When monoclinic Au1 Sn2 Y2 [C2/m] is calculated with r²SCAN, the total DOS at the Fermi energy calculated with SOC is 0.64 per eV per atom.

When trigonal Ba3 Mo1 O9 Ta2 [P$\bar{3}$m1] is calculated with r²SCAN+U, the total DOS at the Fermi energy calculated with SOC is 0.13 per eV per atom.